Simulation summary

SrZnO2 (001) with a SiSe2 (100) overlayer
functional: r²SCAN+rVV10 with HSE06 band edges
valence band offset (film relative to the substrate): 0.27 eV
conduction band offset (film relative to the substrate): -0.93 eV

InVO4 (010) with a Si (111) overlayer
functional: r²SCAN+rVV10 with HSE06 band edges
valence band offset (film relative to the substrate): 2.52 eV
conduction band offset (film relative to the substrate): -1.01 eV

CaF2 (110) with a NaO (10-10) overlayer
functional: r²SCAN+rVV10 with HSE06 band edges
valence band offset (film relative to the substrate): 4.54 eV
conduction band offset (film relative to the substrate): -0.97 eV

F-43m ZnS(100) on Fm-3m LaN(100)
functional: r²SCAN+rVV10 with HSE06 band edges
valence band offset (film relative to the substrate): -0.89 eV
conduction band offset (film relative to the substrate): 1.87 eV

Aem2 Bi2TeO5(100) on Fm-3m Rb2Se(110)
functional: r²SCAN+rVV10 with HSE06 band edges
valence band offset (film relative to the substrate): -1.20 eV
conduction band offset (film relative to the substrate): -0.74 eV

Cu2HgGeS4 (001) with a cubic ZnS (100) overlayer
functional: r²SCAN+rVV10 with HSE06 band edges
valence band offset (film relative to the substrate): -0.21 eV
conduction band offset (film relative to the substrate): 2.12 eV

BaBr2 (101) with a La4O4Se3 (110) overlayer
functional: r²SCAN+rVV10 with HSE06 band edges
valence band offset (film relative to the substrate): 2.06 eV
conduction band offset (film relative to the substrate): -0.91 eV

AlF3 (11-20) with a RbYS2 (10-14) overlayer
functional: r²SCAN+rVV10 with HSE06 band edges
valence band offset (film relative to the substrate): 7.07 eV
conduction band offset (film relative to the substrate): -0.46 eV

Fm-3m K2PtCl6(100) on P2/c ZnWO4(010)
functional: r²SCAN+rVV10 with HSE06 band edges
valence band offset (film relative to the substrate): 0.735 eV
conduction band offset (film relative to the substrate): -0.689 eV

Cu3TaSe4 (110) with a HfSiO4 (101) overlayer
functional: r²SCAN+rVV10 with HSE06 band edges
valence band offset (film relative to the substrate): -2.65 eV
conduction band offset (film relative to the substrate): 2.24 eV

Fm-3m LiI(100) on P41212 TeO2(101)
functional: r²SCAN+rVV10 with HSE06 band edges
valence band offset (film relative to the substrate): 1.78 eV
conduction band offset (film relative to the substrate): 2.62 eV

YAlO3 (001) with a La3TaO7 (001) overlayer
functional: r²SCAN+rVV10 with HSE06 band edges
valence band offset (film relative to the substrate): 0.77 eV
conduction band offset (film relative to the substrate): -1.65 eV